Simulation summary

[HSE12s] tetragonal Au7Ni (I4/mmm): unit cell volume = 268.5 Å³, number of formula units Z = 2, volume per atom = 16.78 Å³
[r²SCAN] hexagonal InBe3PSb2 (P-6m2): unit cell volume = 138.9 Å³, number of formula units Z = 1
[Stillinger-Weber (force field)] orthorhombic HgCd2S2Se (Imm2): unit cell volume = 310.5 Å³, number of atoms in the cell = 12
[r²SCAN] trigonal Al3HoSiC4 (P3m1): unit cell volume (9 atoms) = 107.3 Å³
[PET-OMAD-S (machine-learned potential)] In2AlP3 (C2/m): unit cell volume = 230.7 Å³, number of formula units Z = 2
[r²SCAN] orthorhombic SnV2Ta (Ama2): unit cell volume = 265.3 Å³, number of formula units Z = 4
[r²SCAN] orthorhombic RhIrBa (Imma): unit cell volume = 243.7 Å³, number of formula units Z = 4
[HSE06] monoclinic PtCs2IClBr2 (Pm): unit cell volume (Z = 1) = 308.4 Å³, volume per atom = 44.05 Å³
[r²SCAN+rVV10] monoclinic AsOBr (P21/m): unit cell volume = 130.1 Å³, number of formula units Z = 2, volume per atom = 21.69 Å³
[PBEsol] Ca2Rh3Pd (R-3m): unit cell volume (hexagonal axes, Z = 3) = 314.1 Å³
[r²SCAN] rhombohedral Nb6Ba7O21 (R-3m): unit cell volume (hexagonal axes) = 1449 Å³, number of formula units Z = 3, volume per atom = 14.21 Å³
[r²SCAN+U+rVV10] triclinic NiBiY2O6 (P1): unit cell volume = 817.8 Å³, number of formula units Z = 6